Calculated properties

C13H17NO3S3 in P-1 / r2SCAN+rVV10 / heat of formation -0.21 eV atom⁻¹
MnRh<sub>14</sub>Ir in #123 / r²SCAN / heat of formation -0.06 eV atom⁻¹
Ba<sub>2</sub>Ca<sub>2</sub>As<sub>2</sub>O in #139 / r2SCAN+rVV10 (remark: doubtful: it includes the strain energy of another functional's geometry) / heat of formation -2.00 eV atom⁻¹
Ce<sub>2</sub>MnRuSi<sub>2</sub> in #115 / r²SCAN / heat of formation -0.57 eV atom⁻¹
ScInGa<sub>2</sub>S<sub>6</sub> in #44 / r²SCAN / heat of formation -1.03 eV atom⁻¹
LuS<sub>2</sub> in #12 / vdW-DF3-opt2 / heat of formation -1.70 eV atom⁻¹
Be<sub>3</sub>MgS<sub>3</sub>Se in #156 / r²SCAN / heat of formation -1.19 eV atom⁻¹
Ru2Ge in Pnma / r²SCAN / heat of formation -0.08 eV atom⁻¹
Mo<sub>2</sub>TiSe<sub>6</sub> in #12 / SevenNet-0 (machine-learned potential) (remark: doubtful: it includes the strain energy of another functional's geometry) / heat of formation -0.81 eV atom⁻¹
weberite-type La<sub>3</sub>TaO<sub>7</sub> / r²SCAN / heat of formation -3.65 eV atom⁻¹
YNiP in P-6m2 / r²SCAN / heat of formation -1.33 eV atom⁻¹
SrCa2PuO6 in R3 / r²SCAN / heat of formation -3.06 eV atom⁻¹
D03-ordered Fe<sub>3</sub>Co / r²SCAN / heat of formation -0.11 eV atom⁻¹
Sc6Ni2Au in Immm / r²SCAN / heat of formation -0.44 eV atom⁻¹
In5AlN3P3 in P3m1 / r²SCAN / heat of formation -0.20 eV atom⁻¹
Ba3SrO4 in Pm-3m / r²SCAN / heat of formation -2.78 eV atom⁻¹